Task: estimate the r2SCAN meta-GGA result for Ag<sub>3</sub>Ba<sub>2</sub>Ga<sub>4</sub>In (P-4m2).
Answer: absorption of a small sphere in water (400 to 700 nm) 23 μm²/μm³ and absorption of a small sphere in water (700 to 1350 nm) 5.5 μm²/μm³

Q: What does r2SCAN meta-GGA give for Ag<sub>2</sub>Rh<sub>3</sub>Sr<sub>8</sub> (Cmmm)?
A: The absorption of a small sphere in water (400 to 700 nm) is 39 μm²/μm³ and the absorption of a small sphere in water (700 to 1350 nm) is 6.4 μm²/μm³.

Q: What does r2SCAN meta-GGA give for Ni<sub>2</sub>ScSn (P6<sub>3</sub>/mmc)?
A: The absorption of a small sphere in water (400 to 700 nm) is 17 μm²/μm³ and the absorption of a small sphere in water (700 to 1350 nm) is 6.7 μm²/μm³.

Q: What does r2SCAN+rVV10 give for BaBi<sub>2</sub>Pd<sub>2</sub> (P4/nmm)?
A: The absorption of a small sphere in water (400 to 700 nm) is 25 μm²/μm³ and the absorption of a small sphere in water (700 to 1350 nm) is 7.3 μm²/μm³.

Task: estimate the r2SCAN meta-GGA result for Ge<sub>4</sub>IrPd<sub>3</sub>Y<sub>2</sub> (P-4m2).
Answer: absorption of a small sphere in water (400 to 700 nm) 21 μm²/μm³ and absorption of a small sphere in water (700 to 1350 nm) 5.7 μm²/μm³

Q: What does r2SCAN meta-GGA give for ZrTaGa2 (Pnma)?
A: The absorption of a small sphere in water (400 to 700 nm) is 13 μm²/μm³ and the absorption of a small sphere in water (700 to 1350 nm) is 5.0 μm²/μm³.

Task: estimate the r2SCAN meta-GGA result for Pd<sub>6</sub>VW (P-6m2).
Answer: absorption of a small sphere in water (400 to 700 nm) 9.0 μm²/μm³ and absorption of a small sphere in water (700 to 1350 nm) 3.1 μm²/μm³

Task: estimate the r2SCAN meta-GGA result for ordered BaMgSn<sub>0.5</sub>Si<sub>0.5</sub> (P4mm).
Answer: absorption of a small sphere in water (400 to 700 nm) 11 μm²/μm³ and absorption of a small sphere in water (700 to 1350 nm) 1.8 μm²/μm³

Task: estimate the r2SCAN meta-GGA result for As<sub>3</sub>BiP<sub>2</sub>Sc<sub>6</sub> (C2/m).
Answer: absorption of a small sphere in water (400 to 700 nm) 12 μm²/μm³ and absorption of a small sphere in water (700 to 1350 nm) 4.5 μm²/μm³

Q: What does r2SCAN meta-GGA give for TiV<sub>5</sub>W<sub>6</sub> (Immm)?
A: The absorption of a small sphere in water (400 to 700 nm) is 11 μm²/μm³ and the absorption of a small sphere in water (700 to 1350 nm) is 5.1 μm²/μm³.

Q: What does r2SCAN+rVV10 give for La<sub>3</sub>MgN (Cmmm)?
A: The absorption of a small sphere in water (400 to 700 nm) is 29 μm²/μm³ and the absorption of a small sphere in water (700 to 1350 nm) is 5.9 μm²/μm³.

Q: What does r2SCAN meta-GGA give for CoSn-type PbRh?
A: The absorption of a small sphere in water (400 to 700 nm) is 17 μm²/μm³ and the absorption of a small sphere in water (700 to 1350 nm) is 2.8 μm²/μm³.